Task: estimate the HSE06 result for CoNi2 [Cmcm].
Answer: net moment per formula unit 3.46 μB

Task: estimate the r2SCAN+rVV10 result for Li3LaAs2 [P-3m1].
Answer: net moment 0.00 μB per formula unit

Q: What does r²SCAN give for LiBi3O8 [P2]?
A: The total spin moment per formula unit is 0.00 μB.

Q: What does HSE06 give for Fe3B [Pnma]?
A: The total magnetic moment per formula unit is 7.89 μB.

Task: estimate the r²SCAN result for B2 MnZn [Pm-3m] (remark: not the ground state).
Answer: magnetic moment 3.80 μB per formula unit

Q: What does PBEsol give for Er3AuGeS7 [P6_3] (remark: 4f moments left out)?
A: The total magnetic moment is 0.00 μB per formula unit.

Task: estimate the PBEsol result for BaYMn2O6 [P4/mmm] (remark: another spin order may be lower).
Answer: magnetic moment 6.93 μB per formula unit

Q: What does PBEsol give for Mn2Pd3Ni3 [P4mm] (remark: another spin order may be lower)?
A: The total spin moment is 9.34 μB per formula unit.

Task: estimate the r²SCAN result for LiNdS2 [I4_1/amd] (remark: 4f moments left out).
Answer: net magnetic moment 0.00 μB/formula unit

Task: estimate the r²SCAN result for Ba2MgCuZn2 [Ibam].
Answer: magnetic moment 0.53 μB/formula unit

Task: estimate the EV93 result for Fe2PdNi5 [Pbam] (remark: another spin order may be lower).
Answer: net magnetic moment 9.71 μB/formula unit

Q: What does r2SCAN+U+rVV10 give for Al2CrCl8 [Pca2_1]?
A: The net magnetic moment is 4.00 μB per formula unit.

Task: estimate the optB88-vdW+U result for CrBr2Cl [P1] (remark: another spin order may be lower).
Answer: net moment per formula unit 3.0 μB

Q: What does HSE06 give for Hg5W18O54 [Cm]?
A: The net magnetic moment per formula unit is 0.00 μB.

Task: estimate the r2SCAN+U result for YCu3Ti4O12 [Im-3].
Answer: total spin moment 2.0 μB/formula unit

Task: estimate the r2SCAN+rVV10 result for NaAg4F5 [I4/mmm].
Answer: total spin moment per formula unit 0.00 μB

Q: What does r²SCAN give for SrIr2Si2 [I4/mmm]?
A: The net moment is 0.00 μB/formula unit.

Q: What does r²SCAN give for Fe2AlB2 MAB phase?
A: The net moment is 2.99 μB/formula unit.

Task: estimate the r²SCAN result for V4S5 [C2/m].
Answer: magnetic moment 0.00 μB/formula unit

Task: estimate the AM05+U result for Cs2NiF5 [P4/mmm].
Answer: total spin moment 0.00 μB per formula unit

Task: estimate the PBEsol result for ErCoC [P4_2/mmc] (remark: 4f moments left out; the magnetic order is undecided).
Answer: total spin moment per formula unit 0.35 μB

Task: estimate the r2SCAN+U result for CuNiF6 [P-1] (remark: the magnetic order is undecided).
Answer: magnetic moment 0.00 μB/formula unit

Q: What does r2SCAN+rVV10 give for La4GaN5 [Cmc2_1]?
A: The net magnetic moment is 0.00 μB/formula unit.

Q: What does r2SCAN+U give for Cr4Sn3Ge(PO4)8 [Cm]?
A: The magnetic moment per formula unit is 0.00 μB.

Q: What does r²SCAN give for Te2O5 [P21]?
A: The net magnetic moment per formula unit is 0.00 μB.

Task: estimate the BLYP result for BaCaIr2O8 [C2] (remark: another spin order may be lower).
Answer: total magnetic moment 1.85 μB/formula unit

Task: estimate the HSE06 result for LiNb2O5 [P1].
Answer: net magnetic moment 0.00 μB/formula unit

Q: What does r2SCAN+U give for La7MgMn4Fe3O24 [R3]?
A: The total magnetic moment is 27.00 μB per formula unit.

Q: What does r²SCAN give for Sc2CdN [Cmcm]?
A: The magnetic moment per formula unit is 0.00 μB.

Task: estimate the PBE result for RhCo3 [R-3m] (remark: another spin order may be lower).
Answer: magnetic moment per formula unit 5.76 μB

Task: estimate the r2SCAN+rVV10 result for beta-PdH.
Answer: net moment 0.00 μB per formula unit

Q: What does r2SCAN+rVV10 give for HgSnCl6 [R-3]?
A: The net moment is 0.00 μB per formula unit.